r2SCAN meta-GGA gives the (110) surface of Cr23C6-type Fe23B6 in Fm-3m a surface energy of 2.57 J/m².
DFT (PBEsol) predicts that the (20-21) surface of Ni2TaSi in P63/mmc (no spin) has a surface energy of 2.87 J/m².
HSE06 hybrid DFT gives a (101)-oriented TaCo4Al5 surface in P4/mmm (5.6 Å film) (remark: doubtful: it includes the strain energy of another functional's geometry) a surface energy of 2.97 J/m².
r2SCAN meta-GGA gives a (111)-oriented Co3CuN surface in Pm-3m a surface energy of 1.99 J/m².
r2SCAN meta-GGA predicts that a (101)-oriented Ba3Au4Sn4 surface in Immm has a surface energy of 0.66 J/m².
r2SCAN+rVV10 gives the (010) surface of LiInS2 in Pna21 a surface energy of 0.64 J/m².
r2SCAN meta-GGA gives a (100)-oriented LaRhNiSi2 surface in P4/nmm (8.2 Å film) a surface energy of 1.66 J/m².
EAM (force field) gives a (100)-oriented Ag3Cu surface in P4/nmm (7.1 Å film) a surface energy of 1.08 J/m².